Simulation summary

orthorhombic CoErSi2 (Cmcm) by PET-OMat-S (machine-learned potential) => unit-cell volume (Z = 4) 255.7 Å³
TlPrS2 (R-3m) by r2SCAN+rVV10 => cell volume (hexagonal axes, Z = 3) 337.3 Å³, volume per atom 28.11 Å³
LiZn2AlSe4 (I-4) by optB88-vdW => unit cell volume 378.1 Å³, number of atoms in the cell 16
hexagonal Hg2Lu (P6/mmm) by DFT (r2SCAN) => cell volume 68.34 Å³, number of atoms in the cell 3
GaGeSb (P-3m1) by r2SCAN+SOC => unit cell volume 162.0 Å³, number of formula units Z 2
cubic Cd4Ni (Im-3m) by DFT (r2SCAN) => conventional cell volume (10 atoms) 218.4 Å³, volume per atom 21.84 Å³
tetragonal CaGe4O4 (I4_1/amd) by DFT-PBEsol => unit cell volume 805.9 Å³, number of formula units Z 4
rhombohedral TiSrO3 (R3m) by PET-OMat-S+D3(BJ) (machine-learned potential) => unit-cell volume (hexagonal axes) 180.6 Å³, number of atoms in the cell 15
rhombohedral CaSb2ZrO6 (R3) by TM => unit cell volume (hexagonal axes, Z = 3) 476.4 Å³
alpha-Ti2O3 by r2SCAN0 => cell volume (hexagonal axes, Z = 6) 317.7 Å³
rhombohedral In2ZnS4 (R3m) by MACE-MPA-0+D3(BJ) (machine-learned potential) => unit-cell volume (hexagonal axes, 42 atoms) 952.4 Å³, volume per atom 22.68 Å³
orthorhombic PdK2S2 (Cmc2_1) by DFT (r2SCAN) => unit-cell volume (20 atoms) 498.1 Å³
Cs5CoCl4F4 (Cmmm) by DFT (r2SCAN) => conventional cell volume (Z = 2) 827.4 Å³, volume per atom 29.55 Å³
orthorhombic HfO2 (Pbcn) by r2SCAN+rVV10 => unit-cell volume (Z = 4) 145.8 Å³, volume per atom 12.15 Å³
tetragonal ZnLiRbO2 (I-4m2) by SevenNet-0 (machine-learned potential) => conventional cell volume 147.4 Å³, number of atoms in the cell 10
orthorhombic HgRaF5 (Immm) by DFT (r2SCAN) => cell volume 308.1 Å³, number of atoms in the cell 14